Formula  Symmetry  Case  Theory  Remark  Result
R3m MoS2(0001) on P63mc ZnO(0001)A  -  -  r2SCAN+rVV10 with HSE06 band edges  -  band offset VBM(MoS<sub>2</sub>) − VBM(ZnO) 0.119 eV; band offset CBM(MoS<sub>2</sub>) − CBM(ZnO) -0.992 eV
InSbSe2  R-3m  neutral Se vacancy, Se-rich  r2SCAN+rVV10  ends as Sb on Se's site beside a vacancy of Sb  defect formation energy (no ionic relaxation) 2.18 eV
Y3Fe6CoNi2  R-3m  -  r2SCAN meta-GGA  -  Drude plasma energy ħΩ_p 2.95 eV; Fermi velocity v<sub>F</sub> (rms) 2.96 ×10⁵ m/s; resistivity–mean free path product (ρλ) 21.5 ×10⁻¹⁶ Ω m²; spin polarisation of the current 68 %
Ta3Nb3Sn2  Pmm2  -  r2SCAN meta-GGA  -  imaginary part of the dielectric constant due to interband transitions at 0.5 eV 74; imaginary part of the dielectric constant due to interband transitions at 0.75 eV 45; imaginary part of the dielectric constant due to interband transitions at 1 eV 31; imaginary part of the dielectric constant due to interband transitions at 1.25 eV 31; imaginary part of the dielectric constant due to interband transitions at 1.5 eV 31; imaginary part of the dielectric constant due to interband transitions at 2 eV 25
I4/mmm Sr<sub>4</sub>As<sub>2</sub>O (101)/I4/mmm Sr<sub>4</sub>P<sub>2</sub>O (101), fit 3  -  -  r2SCAN+rVV10 with HSE06 band edges  -  band offset VBM(Sr<sub>4</sub>As<sub>2</sub>O) − VBM(Sr<sub>4</sub>P<sub>2</sub>O) 0.204 eV; band offset CBM(Sr<sub>4</sub>As<sub>2</sub>O) − CBM(Sr<sub>4</sub>P<sub>2</sub>O) 0.0468 eV
LaLiGe<sub>2</sub>  No. 62  -  r2SCAN + SOC  The undoped crystal's own electrons and holes change the coefficient by 10 μV/K or more up to 10²¹ per cm³ at 300 K, up to 10²¹ at 600 K and up to 10²¹ at 900 K, and the second set's often at heavier doping and lower temperature too. Those values, of which some even have their sign reversed, hang on the overlap, and on giving electrons and holes the same relaxation time. r2SCAN can close a real gap. HSE06 gives these bands no gap  intrinsic electrical conductivity divided by the relaxation time at 300 K 81 ×10¹⁸ per Ω m s; intrinsic electrical conductivity divided by the relaxation time at 600 K 82 ×10¹⁸ per Ω m s; intrinsic electrical conductivity divided by the relaxation time at 900 K 84 ×10¹⁸ per Ω m s
InNi<sub>2</sub>PdSb  No. 156  P = 7.5 GPa  GGA-PBEsol  -  average volume per atom 15 Å³ per atom
Be<sub>4</sub>CsAs<sub>3</sub>  No. 123  uniaxial [001] strain of -1.5%  mBEEF  -  directionally averaged hole effective mass (harmonic mean) 0.287 m_e; elastic strain energy 1.007 meV/atom; tension-positive uniaxial stress -1.084 GPa
CePbCs<sub>2</sub>Se<sub>4</sub>  No. 10  -  r2SCAN+rVV10  -  m*<sub>DOS</sub> (electrons) 21 m_e; N<sub>c</sub> at 300 K 2.4e+21 cm^-3; energy difference between the first and second conduction bands 0.01 eV; effective hole mass 0.91 m_e; hole DOS effective mass 1.3 m_e; effective DOS N<sub>v</sub> (T = 300 K) 3.7e+19 cm^-3
TlRu(SO4)2  C2/m  -  r2SCAN shifted to the HSE06 gap  -  refractive index at 589 nm nearly normal to the bc plane 1.80; refractive index (589 nm, 6° from c) 1.88; refractive index along the b axis at 589 nm 1.96
ScCu<sub>3</sub>Te<sub>3</sub>  No. 148  -  r2SCAN meta-GGA  -  energy separation between the two highest valence bands 0.00 eV
F-43m BAs (111)A/P6<sub>3</sub>/mmc WSe<sub>2</sub> (0001) stack, fit 2  -  -  r2SCAN+rVV10  -  work per unit area to separate the interface into two free surfaces 0.710 J/m^2; shortest nearest-neighbour distance across the interface 2.12 angstrom; interfacial dipole shift -0.0842 eV
Al4Sb3As  P-43m  self-trapped hole  r2SCAN+rVV10  no self-trapped carrier was found  energy gain upon self-trapping 0.00 eV
ZnCu<sub>6</sub>Ni<sub>5</sub>  No. 65  -  r2SCAN meta-GGA  -  density of states at the Fermi level 0.37 per eV per atom
SnCaO<sub>3</sub>  No. 148  H<sub>i</sub>, growth conditions most conducive to defect formation  r2SCAN with HSE06 band edges  further charges may be stable  E<sub>form</sub> at the VBM (q = +1) -2.17 eV; E<sub>form</sub> at the VBM (q = -1) 6.88 eV
Al<sub>5</sub>Sb<sub>3</sub>Po<sub>3</sub>  No. 25  -  HSE06 hybrid DFT  -  calculated minimum direct band gap 0.86 eV; calculated band gap including spin-orbit coupling 0.54 eV; calculated minimum vertical band gap in the presence of SOC 0.64 eV
CoLi<sub>2</sub>GeS<sub>4</sub>  No. 7  at a temperature of 300 K  r2SCAN meta-GGA  -  cubic force at classical thermal amplitudes (% of harmonic) 20; percentage contribution of four-phonon processes to the scattering of heat-carrying phonons 10; Wigner coherence term as a percentage of total κ<sub>L</sub> 1
Mg3CdO4  Cmmm  -  r2SCAN meta-GGA  -  energy above the hull (EAH) 77 meV/atom; cohesive energy per atom 4.66 eV per atom; ρ 5.00 g/cc
Sn<sub>4</sub>RhLa<sub>2</sub>  No. 38  (110) surface plane, 6.5 Å thick film  GGA-PBEsol  -  surface energy σ 0.9 J/m^2
Ga<sub>9</sub>Ag<sub>2</sub>Ba<sub>3</sub>  No. 71  -  r2SCAN meta-GGA  -  Ga 4p orbital occupancy per atom 2.3; occupied Ga 4p band centre relative to E<sub>F</sub> -2.67 eV
AgSrTeF  No. 129  (100) surface plane, 6.4 Å thick film  GGA-PBEsol  -  calculated smallest valence-to-conduction band gap at the same k-point 0.550 eV
P6<sub>3</sub>/mmc C (0001)/P6<sub>3</sub>/m Ba<sub>4</sub>Ta<sub>2</sub>O<sub>9</sub> (0001) contact  -  -  r2SCAN+rVV10 with HSE06 band edges  this method failed a lab check: a barrier's change between two metals on one substrate  electron barrier height 4.75 eV; hole barrier height 0.85 eV
C<sub>19</sub>H<sub>16</sub>ClNO  No. 2  -  r2SCAN+rVV10 shifted to the HSE06 gap  -  n<sub>∞</sub> 1.92; high-frequency relative permittivity 3.70; n at 589 nm 2.07; long-wavelength refractive-index anisotropy 0.482; double refraction for 589 nm light 0.716; energy at which direct absorption first reaches 1 per micrometre 2.83 eV
Cu<sub>2</sub>SrO<sub>2</sub>  No. 141  V<sub>Sr</sub>, growth conditions most conducive to defect formation  r2SCAN with HSE06 band edges  further charges may be stable  E<sub>form</sub> at the VBM (q = -2) 2.80 eV
Sn<sub>3</sub>Pt<sub>4</sub>LaBa<sub>2</sub>  No. 115  -  r2SCAN meta-GGA  -  λ<sub>dip</sub> (reflectance) 440 nm; reflectance at the dip 34 %
RbMgAsO4  P21/m  -  a photodiode's simulation (drift-diffusion, with HSE06's gap and AMSET on r2SCAN's bands)  -  photodiode 3 dB bandwidth 0.34 GHz; product of 3 dB bandwidth and QE 0.01 GHz; saturation current density J<sub>sat</sub> 71.1 A/cm²; quantum efficiency at a wavelength of 213 nm 4 %
Rh<sub>5</sub>Hf<sub>4</sub>Sc  No. 123  -  r2SCAN meta-GGA  -  calculated band gap including spin-orbit coupling 0.00 eV
Fm-3m TiN (100)/Pnma MoO<sub>3</sub> (100) stack  -  -  r2SCAN+rVV10  this method failed a lab check: work of separation  work per unit area to separate the interface into two free surfaces 1.42 J/m^2
Al<sub>7</sub>Mg<sub>12</sub>Ba<sub>2</sub>  No. 147  -  r2SCAN meta-GGA  -  ΔE<sub>f</sub> 0.0 eV per atom
IrMo<sub>2</sub>Ti<sub>3</sub>  No. 65  -  r2SCAN meta-GGA  -  shear modulus of elasticity 63.8 GPa; Young modulus 173 GPa; Poisson coefficient 0.36; ρ 9.55 g/cc; bulk modulus 205 GPa; universal anisotropy 0.38
Ni<sub>7</sub>B  No. 12  -  r2SCAN meta-GGA  the magnetic order is undecided  net magnetic moment μ 0.4 μB/atom
Zr<sub>2</sub>C  No. 62  -  r2SCAN meta-GGA  -  reflectance at 450 nm 38 %; reflectance at 550 nm 38 %; reflectance at 633 nm 38 %; reflectance at 650 nm 39 %